Computed values

r²SCAN run on zirconium titanium nitride ZrTiN₂ (#141) finished: unit cell volume = 174.1 Å³, number of atoms in the cell = 16
PBEsol run on RaThHg₂Tl₂ intermetallic (#187) finished: unit-cell volume = 182.4 Å³, number of formula units Z = 1
r2SCAN+rVV10 run on InAsO3 (Pnma) finished: volume of the conventional unit cell (20 atoms) = 248.0 Å³, volume per atom = 12.40 Å³
PBEsol run on chromium aluminum scandium nitride CrAl₂ScN (#123) finished: unit cell volume = 68.09 Å³, number of formula units Z = 1
r²SCAN run on titanium germanide Ti₂Ge (#129) finished: unit-cell volume = 97.80 Å³, number of atoms in the cell = 6
r²SCAN run on Zr₄Mo₃ intermetallic (#12) finished: volume of the conventional unit cell = 270.6 Å³, number of formula units Z = 2, volume per atom = 19.33 Å³
MACE-MPA-0 (machine-learned potential) run on aluminum indium nitride Al₄InN₅ (#166) finished: unit cell volume (hexagonal axes, 30 atoms) = 279.4 Å³
r²SCAN run on ThPd₂Ga intermetallic (#62) finished: unit cell volume (Z = 4) = 311.7 Å³
r²SCAN run on Hf1 N1 O2 Y1 (#51) finished: unit cell volume (Z = 2) = 134.8 Å³
LDA run on YAu2 (I4/mmm) finished: unit cell volume = 117.5 Å³, number of formula units Z = 2, volume per atom = 19.58 Å³
optB88-vdW run on ZrSn2S3Se3 (Cm) finished: unit-cell volume (Z = 2) = 460.9 Å³, volume per atom = 25.61 Å³
r²SCAN run on NiAs-type ScTe (P63/mmc) finished: unit cell volume (Z = 2) = 103.0 Å³, volume per atom = 25.75 Å³